Calculated properties

Formula, Space group, Case, Theory, Magnetic moment [μB per atom]
ZnNiPd6, P4/mmm, -, optPBE-vdW, 0.1
chalcopyrite-type ZnSnP2, -, -, DFT-r2SCAN, 0.0
ScIrCoIn(110) slab, F-43m, 4.4 Å film, DFT-HSE06, 0.4
Cs3Co2F9, C2/c, -, r2SCAN+U, 0.6